First-principles data

crystal & space group & system & functional & remark & result \\
\hline
Lu$_{15}$YO$_{24}$ & #5 & - & r2SCAN meta-GGA & - & ferroelectric switching barrier (upper bound) 172 meV atom⁻¹; polar well depth ΔE per atom (upper bound) 131 meV atom⁻¹; ideal polarisation reversal field (upper limit) 114 MV/cm; total-energy difference E(nonpolar reference) − E(polar) 131 meV atom⁻¹ \\
tetragonal SrSnO$_{3}$ & #140 & vacant strontium site (Va$_\text{Sr}$) & HSE06 hybrid DFT & further charges may be stable & charge-state transition level (2+/-) referenced to the VBM 0.69 eV; charge-state transition level (2+/-) under the CBM 2.78 eV; charge-state transition level (-/2-) referenced to the VBM 0.82 eV; charge-state transition level (-/2-) under the CBM 2.66 eV \\
Y2PdAg & P4/mmm & (110) surface, 19.8 Å film & r²SCAN+rVV10 & doubtful & electronic density of states near the Fermi level (within about 0.2 eV) 0.667 states/eV per atom \\
CuAs2O6 & C2/c & - & r²SCAN+U & - & magnetic moment 0.00 μB/atom \\